GdH2Cl [R-3m]
functional: r2SCAN+rVV10
calculated band gap Eg: 1.84 eV

scandium sulfide (Sc2S) [P4/nmm]
functional: HISS
calculated band gap Eg: 0.00 eV

CaMg3La2Pt4 intermetallic [C222]
functional: HSE06 hybrid DFT
calculated band gap Eg: 0.00 eV

Cs2MgC2O6 [R-3m]
functional: HSE06 hybrid DFT
calculated band gap Eg: 4.80 eV

silver copper fluoride (AgCuF3) [C2/c]
functional: r2SCAN meta-GGA
calculated band gap Eg: 1.34 eV

GdGa3O6 [R3]
functional: RS-DDH
calculated band gap Eg: 4.92 eV

hafnium tantalum nitride (Hf2TaN2) [R-3m]
functional: r2SCAN+rVV10
calculated band gap Eg: 0.00 eV

Sc3MgAg2 intermetallic [P4/mmm]
functional: AM05
calculated band gap Eg: 0.00 eV

HfPt2Au intermetallic [I4/mmm], (001) in-plane biaxial strain of +1%
functional: HSE06 hybrid DFT
calculated band gap Eg: 0.00 eV

lanthanum indium selenide (La6InSe8) [Fm-3m]
functional: HSE06 hybrid DFT
calculated band gap Eg: 0.00 eV

cesium manganese chloride (Cs6Mn3Cl14) [P3]
functional: HSE06 hybrid DFT
calculated band gap Eg: 1.25 eV

h-BN [P63/mmc], -3.6% uniaxial strain along [1-100], other dimensions held
functional: GW (G0W0 from PBE)
calculated band gap Eg: 5.30 eV
lab value: unstrained BN (hexagonal, P63/mmc): band gap = 6.4 eV (approximate)

thallium silver vanadium oxide (TlAgV2O6) [C2/c]
functional: r2SCAN meta-GGA
calculated band gap Eg: 2.38 eV

barium platinum antimonide (BaPt2Sb2) [P21/m]
functional: HSE06 hybrid DFT
calculated band gap Eg: 0.00 eV
lab value: BaPt2Sb2 (CaBe2Ge2 type, P4/nmm): band gap = 0 eV (a metal, no gap)

ordered Cd0.5Hg0.5S [Pmc21]
functional: B3LYP
calculated band gap Eg: 1.53 eV

zirconium molybdenum oxide (ZrMoO4) [C2/m]
functional: HSE06 hybrid DFT
calculated band gap Eg: 1.69 eV

ordered WS1.5Te0.5 [P3m1], -2% strain applied along the [11-20] axis
functional: B1WC
calculated band gap Eg: 1.30 eV

BaSeCl [Immm]
functional: HSE06 hybrid DFT
calculated band gap Eg: 2.16 eV

magnesite (MgCO3) [R-3c]
functional: HSE06 hybrid DFT
calculated band gap Eg: 7.16 eV

GeTe [Cmcm]
functional: HSE06 hybrid DFT
calculated band gap Eg: 0.50 eV
lab value: GeTe (R3m): optical gap = 0.8 eV (crystalline, approximate absorption edge, probably Burstein-shifted above the true gap)

As2S5 [Fdd2]
functional: evGW0
calculated band gap Eg: 3.87 eV
lab value: As2S5 (amorphous): optical gap = 2.2 eV (optical absorption edge)

lead sulfide (PbS2) [Pnnm], (100) surface, film thickness 10.8 Å
functional: GW (G0W0 from r2SCAN)
calculated band gap Eg: 1.59 eV

palladium indium oxide (Pd2InO4) [I41/a]
functional: HSE06 hybrid DFT
calculated band gap Eg: 0.00 eV

rubidium plutonium oxide (Rb12PuO7) [R-3]
functional: HSE06 hybrid DFT
calculated band gap Eg: 0.00 eV